Simulation summary

the manganese titanium niobium oxide MnTi2NbO8 (space group Cmmm) was studied in r²SCAN+U, where its average Bader volume per Mn atom equals 7.7 Å^3, its average Bader volume per Ti atom equals 6.9 Å^3, its average Bader volume per Nb atom equals 8.9 Å^3 and its average Bader volume per O atom equals 12.5 Å^3. H2I3Ti (space group P63/mmc) was studied in r²SCAN+U+rVV10, where its average Bader volume per Ti atom equals 11.2 Å^3, its average Bader volume per H atom equals 11.7 Å^3 and its average Bader volume per I atom equals 49.4 Å^3. I3Si (space group R-3) was studied in r²SCAN+rVV10, where its average Bader volume per Si atom equals 12.2 Å^3 and its average Bader volume per I atom equals 50.1 Å^3. Within r²SCAN, intermetallic TiTa2W (space group Fm-3m) is found to have an average Bader volume per Ti atom of 10.8 Å^3, an average Bader volume per Ta atom of 17.6 Å^3 and an average Bader volume per W atom of 22.3 Å^3.